Computed values

crystal, symmetry, system, functional, result
rhombohedral Au1 Ir1 Te2, #166, -, PET-OMat-S (machine-learned potential), lowest optical phonon frequency at Γ (imaginary shown as negative) 56.37 cm-1
orthorhombic F6 Pb2 Sr1, #71, "(100) face, 8.3 Å slab", PBEsol, surface electron affinity χ 1.69 eV